First-principles data

According to r²SCAN, IrPd$_2$Ru (space group R3m, no. 160) has a formation energy of 0.05 eV per atom.

At the GGA-PBEsol level, 1T-PtS$_2$ shows a formation energy of -0.42 eV per atom. In the lab, PtS2 (P-3m1) shows a formation enthalpy of -108.8 kJ/mol, or -0.3759 eV/atom.

According to r²SCAN, Rb2TlInF6 (space group Fm-3m) has a formation energy of -2.72 eV per atom.

According to r²SCAN, ReIrB (space group P63mc) has a formation energy of -0.22 eV per atom.